Computed values

## AuCu5I6 (No. 156)
PBEsol results
cell volume (12 atoms): 331.3 Å³
volume per atom: 27.61 Å³